First-principles data

At the DFT (r2SCAN) level, Ir<sub>3</sub>Fe (space group I4/mmm, #139) shows a minimum Fe–Ir interatomic distance of 2.69 Å and a first-neighbor distance r(Ir–Ir) of 2.69 Å.